Computed values

Task: estimate the r2SCAN+rVV10 result for C9H3BCl4F2N2 in P-1.
Answer: electron effective mass at 19° from [10−1] 2.8 m₀, me* (16° from a*) 11 m₀ and electron effective mass me* (11° off the b-axis) 20 m₀